Formula, Space group, Theory, Result
Mo2CoB2, "Immm, #71", r2SCAN, net spin moment 0.00 μ_B/atom
Ca4Se3S, P4/mmm, r2SCAN+rVV10, conduction-band effective mass 0.41 m₀